{"compound": "CsRbTe2 (cesium rubidium telluride)", "space_group": "No. 26", "method": "r2SCAN", "directionally averaged hole effective mass (harmonic mean) [m0]": 0.688, "highest phonon frequency at q = 0 for the cell used in the calculation [cm⁻¹]": 169.1, "ΔH_mix relative to CsTe (Pbam) and RbTe (Pbam) [meV/atom]": 7.516}
{"compound": "Li2TiSe3", "space_group": "Imm2", "method": "r2SCAN", "remark": "doubtful", "directionally averaged hole effective mass (harmonic mean) [m0]": 1.493}